Q: What does r²SCAN + SOC give for CdV2O2F8 (P-1, no. 2)?
A: The valence spin splitting is 0.00 meV, the valence spin splitting coefficient α is 0.00 eV Å, the conduction spin splitting is 0.00 meV and the conduction spin splitting coefficient α is 0.00 eV Å.

Task: estimate the r²SCAN + SOC result for arsenenic acid (HAsO3) (P2_1/c, no. 14).
Answer: valence spin splitting 0.00 meV, valence spin splitting coefficient α 0.00 eV Å, conduction spin splitting 0.00 meV and conduction spin splitting coefficient α 0.00 eV Å